Task: estimate the r2SCAN+rVV10 result for PtTe8 in R-3, rhombohedral.
Answer: net magnetic moment 0.00 μB/formula unit

Task: estimate the r²SCAN result for Hf2SnGeO8 in I-42m, tetragonal.
Answer: magnetic moment 0.00 μB per formula unit

Q: What does r²SCAN give for Ra2Mg16Ga in R3m, rhombohedral?
A: The total spin moment is 0.00 μB per formula unit.

Q: What does r²SCAN give for Ca2Rh3Au in R-3m, rhombohedral?
A: The total magnetic moment per formula unit is 0.00 μB.

Q: What does r2SCAN+rVV10 give for HgSnBi2 in Pmmn, orthorhombic?
A: The magnetic moment is 0.00 μB/formula unit.

Q: What does GGA-PBEsol give for CoMn2S4 in C2/m, monoclinic (remark: not the ground state)?
A: The total spin moment per formula unit is 2.80 μB.

Task: estimate the r²SCAN result for CuTi2S4 in R-3m, rhombohedral (remark: the magnetic order is undecided).
Answer: net magnetic moment 0.96 μB per formula unit

Q: What does HSE give for Li4MnVP3O12 in P1, triclinic (remark: another spin order may be lower)?
A: The magnetic moment is 7.00 μB/formula unit.

Q: What does revTPSS give for Sc7Se3S5 in R3m, rhombohedral?
A: The magnetic moment per formula unit is 0.00 μB.

Q: What does r²SCAN give for Fe2PdCuSb2 in Pmma?
A: The total spin moment is 5.43 μB/formula unit.

Q: What does optB88-vdW give for Ru2CoSn in Fm-3m?
A: The total magnetic moment per formula unit is 1.74 μB.

Task: estimate the r2SCAN+rVV10 result for CdCN2 in R3, rhombohedral.
Answer: magnetic moment 0.00 μB per formula unit

Q: What does r²SCAN give for cubic Laves phase ScNi2?
A: The magnetic moment is 0.00 μB/formula unit.

Q: What does r²SCAN give for Zr6FeAg2 in P-62m, hexagonal?
A: The magnetic moment is 0.00 μB per formula unit.

Task: estimate the r²SCAN result for Au3Cd5 in I4/mcm, tetragonal.
Answer: net magnetic moment 0.00 μB per formula unit

Task: estimate the r²SCAN result for Pr2FeCoSi6 in Cm, monoclinic (remark: 4f moments left out).
Answer: M_tot 0.00 μB per formula unit

Q: What does r2SCAN+U+rVV10 give for Mn12F23 in Cmmm (remark: the magnetic order is undecided)?
A: The net magnetic moment is 0.00 μB per formula unit.

Q: What does r²SCAN give for Ta2VPN in Cmcm, orthorhombic?
A: The total magnetic moment is 0.00 μB/formula unit.

Task: estimate the GGA-PBE result for Sr2Ca3Y4O11 in C2/m, monoclinic.
Answer: net moment per formula unit 0.00 μB

Q: What does r2SCAN+rVV10 give for NaMg2AlS4 in I-4?
A: The total magnetic moment is 0.00 μB/formula unit.

Task: estimate the r2SCAN+U result for Ba4ScPu3O12 in C2/m.
Answer: total magnetic moment 0.00 μB/formula unit

Task: estimate the HSE result for CrMoCl6 in P-31m.
Answer: magnetic moment 0.00 μB per formula unit

Task: estimate the HSE result for Lu2TiO5 in Cmcm, orthorhombic.
Answer: total spin moment 0.00 μB per formula unit

Q: What does HSE give for LuBi2O4Cl in P4/mmm?
A: The magnetic moment per formula unit is 0.00 μB.